First-principles data

[DFT (r2SCAN)] BaCaGe [Pnma, No. 62]: mean on site force constant (Ba) = 45 N/m, mean on site force constant (Ca) = 60 N/m, mean on site force constant (Ge) = 57 N/m
[DFT (r2SCAN)] Cu2ZnO3 [Pmmn]: mean on site force constant (Cu) = 225 N/m, mean on site force constant (Zn) = 128 N/m, mean on site force constant (O) = 172 N/m
[DFT (r2SCAN)] BaMn2O4(O2)2 [Fddd, No. 70]: mean on site force constant (Ba) = 73 N/m, mean on site force constant (Mn) = 430 N/m, mean on site force constant (O) = 260 N/m
[DFT (r2SCAN)] CdZnGe2P4 [I-4]: mean on site force constant (Cd) = 112 N/m, mean on site force constant (Zn) = 102 N/m, mean on site force constant (Ge) = 208 N/m, mean on site force constant (P) = 185 N/m